Computed values

Within DFT-r2SCAN, Ca2Ni6P3 (P-62m) is found to have a magnetic moment per atom of 0.00 Bohr magnetons per atom. Mg2RuZn3 (R-3m) was studied in DFT-r2SCAN, where its electronic density of states at the Fermi level N(EF) equals 0.33 per eV per atom. Within PET-OMat-S (machine-learned potential), Ru4Ni2Al3Ga3 (I4/mmm) is found to have an incompressibility of 177 GPa. MnHfCl6 (R-3) was studied in WC (remark: doubtful: it includes the strain energy of another functional's geometry), where its ΔHf equals -1.67 eV/atom. Within r2SCAN with HSE06 band edges, Fe on Zn's site in stannite Cu2ZnSiS4 (I-42m) (remark: further charges may be stable) is found to have an unpaired electron count at charge +1 of 5, an unpaired electron count at charge 0 of 4 and an unpaired electron count at charge -1 of 3. Within DFT-PBEsol, BaCaAu2AsP (C2/m) is found to have an isotropic shear modulus μ (Hill approximation) of 36.93 GPa, a VRH Young's modulus of 93.75 GPa, a highest phonon frequency at q = 0 for the cell used in the calculation of 283.6 cm⁻¹, a ΔE_mix vs. P-3m1 BaCaAu2As2 and P-3m1 BaCaAu2P2 of 0.351 meV per atom, a Poisson's ratio from the Hill-averaged bulk and shear moduli of 0.269 and an aggregate compressional wave velocity VP of 3.803 km/s. Within DFT-HSE06, the (110) face of VIrCuGa (F-43m) (thickness t = 6.3 Å) (remark: doubtful: it includes the strain energy of another functional's geometry) is found to have a surface energy σ of 2.03 J/m^2. HfNF (P21/c) was studied in DFT-r2SCAN, where its conduction-band Fröhlich electron–phonon coupling constant equals 2.44, its electron polaron stabilization energy equals 166 meV, its polaron-renormalized electron effective mass equals 1.8 m_e and its average energy of the polar longitudinal-optic modes equals 67 meV. Within r2SCAN and r2SCAN+rVV10, ZnIn2TeSe3 (P1) is found to have a largest linear electro-optic coefficient of 6.20 pm/V, a max. electro-optic FOM (n³r) of 124 pm/V and a maximum electro-optic figure of merit n³r/ε (ε along the field) of 11.4 pm/V. Within DFT-r2SCAN, CaYAl3O7 (P21) is found to have a largest linear electro-optic coefficient of 1.00 pm/V, a max. electro-optic FOM (n³r) of 5.40 pm/V and a maximum electro-optic figure of merit n³r/ε (ε along the field) of 0.39 pm/V. A F_O-V_O pair in rutile GeO2 (P42/mnm) was studied in DFT-r2SCAN, where its lowest energy found relative to the nearest-neighbour configuration for defects 3.76 Å apart in charge state +3 equals 0.54 eV, its lowest energy found relative to the nearest-neighbour configuration for defects 3.82 Å apart in charge state +3 equals 0.81 eV, its lowest energy found relative to the nearest-neighbour configuration for defects 4.3 Å apart in charge state +3 equals -0.04 eV and its lowest energy found relative to the nearest-neighbour configuration for defects 4.41 Å apart in charge state +3 equals -0.07 eV. Within DFT-HSE06, a Nb_Zr-O_i pair in monoclinic ZrO2 is found to have an Eb (Nb_Zr^{+1} + O_i^{+1} → (Nb_Zr-O_i)^{+2}, positive means attraction) of -0.12 eV, an Eb (Nb_Zr^{+1} + O_i^{-2} → (Nb_Zr-O_i)^{-1}, positive means attraction) of 0.52 eV and an Eb (Nb_Zr^{0} + O_i^{-2} → (Nb_Zr-O_i)^{-2}, positive means attraction) of 0.10 eV.